According to r2SCAN with independent particles and HSE06's gap, at 589 nm, Ba2HfO6Sb (#160) has a double refraction at 589 nm (if that is longer than the direct-gap wavelength) of 0.044 and a n at 589 nm (for ħω < direct E_g) of 2.20.
At the r2SCAN with independent particles and HSE06's gap, at 589 nm level, O5Sn2W (#12) shows a double refraction at 589 nm (if that is longer than the direct-gap wavelength) of 0.156 and a n at 589 nm (for ħω < direct E_g) of 2.26.
At the r2SCAN with independent particles and HSE06's gap, at 589 nm level, FNb3O7 (#35) shows a double refraction at 589 nm (if that is longer than the direct-gap wavelength) of 0.137 and a n at 589 nm (for ħω < direct E_g) of 2.18.
At the r2SCAN with independent particles and HSE06's gap, at 589 nm level, O5SnTi2 (#14) shows a double refraction at 589 nm (if that is longer than the direct-gap wavelength) of 0.048 and a n at 589 nm (for ħω < direct E_g) of 2.56.